First-principles data

compound & space group & theory & result \\
\hline
CoPtRuTi & Pmmm & DFT (r2SCAN) & volume of the conventional unit cell 53.64 Å³; number of formula units Z 1 \\
CoNiO4Pd2 & P2/m & DFT (PBEsol) & volume of the conventional unit cell 82.09 Å³; number of atoms in the cell 8 \\
Cs3I7Ni2 & I4/mmm & r2SCAN+rVV10 & volume of the conventional unit cell 920.9 Å³; number of formula units Z 2 \\
NaVNiAs2 & I-4m2 & N12 & volume of the conventional unit cell 174.7 Å³; number of atoms in the cell 10 \\